Simulation summary

In4AlP3Sb2 (Imm2) (at 6 GPa) was studied in HSE, where its longest Sb bond length in the first coordination shell equals 2.702 angstrom and its volume change equals -7.914 %.